{"compound": "F6Na2Os", "space_group": "No. 162", "method": "r2SCAN shifted to the HSE06 gap", "computed absorption onset relative to the band gap [eV]": 1.56, "direct absorption edge (α = 10 μm⁻¹) [eV]": 6.85, "α at 589 nm (direct transitions only) [per μm]": 0.00, "theoretical maximum power conversion efficiency of a 0.5 μm thick solar cell from direct absorption [%]": 1.4}
{"compound": "Cl8CsNaNp2", "space_group": "No. 12", "method": "r2SCAN+rVV10", "E_above_hull [meV/atom]": 64, "cohesive energy [eV atom⁻¹]": 4.24, "volumetric mass density [g/cm3]": 4.46, "ΔH_f (incl. SOC) [eV atom⁻¹]": -2.346}
{"compound": "Zr3TaTc4C4", "space_group": "Pma2", "method": "r²SCAN", "volumetric mass density [g/cm3]": 9.37, "decomposition energy (negative if stable) [meV/atom]": 63, "cohesive energy [eV atom⁻¹]": 7.29, "density of states at the Fermi energy [per eV per atom]": 0.38}
{"compound": "C2HfMo", "space_group": "No. 160", "method": "r²SCAN", "Mo quadrupolar coupling constant C_Q (absolute value) [MHz]": 4.97, "highest pure quadrupole resonance frequency of molybdenum [MHz]": 1.49}
{"compound": "In5La3S12", "space_group": "No. 230", "method": "r2SCAN+rVV10", "largest phonon frequency in the Brillouin zone [cm⁻¹]": 374, "mean phonon frequency [cm⁻¹]": 185, "first-moment Debye temperature [K]": 355, "widest phononic band gap [cm⁻¹]": 10, "ZPE [meV/atom]": 34.4, "constant-volume specific heat (Cv, 298 K) [J/g·K]": 0.335}
{"compound": "Ga2IrSr", "space_group": "No. 166", "method": "r²SCAN", "ε_1 at 633 nm": -6.6, "imaginary part of the dielectric constant at a wavelength of 633 nm": 12}
{"compound": "AgAlBrCl3", "space_group": "No. 1", "method": "r²SCAN", "volumetric mass density [g/cm3]": 2.989, "mean nearest-neighbour distance [Å]": 2.254, "a [Å]": 5.839, "b-axis length [Å]": 5.852, "c [Å]": 6.529, "mean distance between the aluminum site and the 4 closest atoms [Å]": 2.193}
{"compound": "AuCuInSn3", "space_group": "No. 156", "system": "Bi-on-Sn substitution (BiSn) (site 4 of 6), 1 of 18 replaced", "method": "HSE12s", "mean density of states in a window of roughly ±0.4 eV centred on E_F [states/eV per atom]": 0.342}